Calculated properties

Q: What does r²SCAN+rVV10 give for Zr4CuO2 in Cmcm?
A: The bulk modulus K is 177 GPa.